* (110) cubic Co1 Ga1 Mn1 Rh1 surface (space group F-43m), top layer Co1 Ga1 Mn1 Rh1, then Co1 Ga1 Mn1 Rh1: r²SCAN Δz of surface Ga (positive away from the slab center) 0.04 angstrom, Δz of surface Rh (positive away from the slab center) -0.09 angstrom, Δz of surface Mn (positive away from the slab center) 0.07 angstrom, Δz of surface Co (positive away from the slab center) -0.10 angstrom
* AgMnS2 (space group C2/m), (110) surface, ending in S over AgMn: r²SCAN Δz of surface S (positive away from the slab center) 0.07 angstrom
* (100) orthorhombic calcium pyroborate surface (space group P212121), top layer CaO (out of Ca2BO4), then CaBO3 (out of Ca2BO4) and B: r²SCAN Δz of surface Ca (positive away from the slab center) -0.22 angstrom, Δz of surface O (positive away from the slab center) -0.30 angstrom
* (010) triclinic B4 O11 Sc2 Sr2 surface (space group P-1), top layer O, then SrO: r²SCAN Δz of surface O (positive away from the slab center) -0.26 angstrom
* (010) orthorhombic O1 Ru1 Zr3 surface (space group Cmcm), top layer half a layer of O, then Zr: r²SCAN Δz of surface O (positive away from the slab center) -0.24 angstrom
* (1-10) triclinic Ag3 Au1 F12 surface (space group P-1), top layer F, then F and F: r²SCAN Δz of surface F (positive away from the slab center) 0.02 angstrom
* (011) monoclinic dicalcium silicate surface (space group P21/c), top layer CaO, then Ca: r²SCAN Δz of surface Ca (positive away from the slab center) -0.23 angstrom, Δz of surface O (positive away from the slab center) -0.15 angstrom
* (100) orthorhombic Ir1 P1 Ti1 surface (space group Pnma), top layer Ti, then Ir: r²SCAN Δz of surface Ti (positive away from the slab center) -0.34 angstrom
* (103) tetragonal Br2 Cu3 O4 Sr2 surface (space group I4/mmm), top layer half a layer of Cu, then O2Br: r²SCAN Δz of surface Cu (positive away from the slab center) 0.06 angstrom
* (102) tetragonal Mn1 Ru1 V2 surface (space group P4/mmm), top layer Mn1 Ru1 V2, then Mn1 Ru1 V2: r²SCAN Δz of surface V (positive away from the slab center) 0.02 angstrom, Δz of surface Mn (positive away from the slab center) 0.02 angstrom, Δz of surface Ru (positive away from the slab center) -0.15 angstrom
* Hf3Zr2Fe2 (space group C2/m), (20-1) surface, ending in half a plane of Zr over Hf: r²SCAN Δz of surface Zr (positive away from the slab center) -0.33 angstrom
* (001) monoclinic Hg1 Mg1 O2 surface (space group C2/c), top layer O, then MgHg: r²SCAN Δz of surface O (positive away from the slab center) -0.23 angstrom